Simulation summary

1. CsLaVO₄ (cesium lanthanum vanadium oxide) (P4/nmm): PBE+U unit cell volume (Z = 2) 230.2 Å³
2. CdSi4 (Fmmm): PET-MAD-S 1.6 (machine-learned potential) unit cell volume (20 atoms) 376.8 Å³
3. intermetallic SrIn₄Bi₂ (C2/m): DFT (PBEsol) unit cell volume (Z = 2) 396.4 Å³, volume per atom 28.32 Å³
4. KAgBr₂ (potassium silver bromide) (P4/nmm): r²SCAN+D3(BJ)-ATM unit cell volume 259.0 Å³, number of atoms in the cell 8
5. LiRuGa2 (Fm-3m): r2SCAN meta-GGA unit cell volume (16 atoms) 216.2 Å³
6. TaRuNiAl (P4mm): AM05 unit cell volume 54.88 Å³, number of formula units Z 1
7. La₆Cu₇ScO₁₄ (lanthanum copper scandium oxide) (R-3): r²SCANh unit cell volume (hexagonal axes) 1443 Å³, number of formula units Z 3
8. GeO₂ (I4₁/amd): DFT-LDA unit cell volume 122.2 Å³, number of atoms in the cell 12
9. Ca₃YNP₂ (Immm): AM05 unit cell volume (14 atoms) 305.2 Å³
10. Ta₂Nb₂As₄SbP₃ (Cm): DFT (PBEsol) unit cell volume (24 atoms) 420.3 Å³, volume per atom 17.51 Å³
11. Sr₂ZrPd₃Sb₄ (strontium zirconium palladium antimonide) (P-4m2): r2SCAN meta-GGA unit cell volume 246.1 Å³, number of atoms in the cell 10
12. intermetallic Pd₂Pt₃Cu₂ (C2/m): r2SCAN meta-GGA unit cell volume (Z = 2) 199.8 Å³, volume per atom 14.27 Å³
13. KSr₃Sn₁₁ReO₁₆ (P1): r2SCAN meta-GGA unit cell volume 599.7 Å³, number of atoms in the cell 32, volume per atom 18.74 Å³
14. RbY₃O₅ (rubidium yttrium oxide) (Pnma): r2SCAN meta-GGA unit cell volume (Z = 4) 617.4 Å³
15. PbHgTe₂ (lead mercury telluride) (P3m1): r2SCAN meta-GGA unit cell volume (Z = 1) 164.9 Å³, volume per atom 41.24 Å³
16. intermetallic Fe₃CoPt₂ (P4/mmm): r2SCAN meta-GGA unit cell volume 78.75 Å³, number of atoms in the cell 6